With r2SCAN+rVV10, we obtain for the Cu(001)/LaAlO3(11−20) (rhombohedral perovskite structure) interface an interfacial spacing d of 1.76 angstrom. With r2SCAN+rVV10, we obtain for defect chalcopyrite ZnAl2Se4(100) an E_vac − E_VBM of 6.1 eV.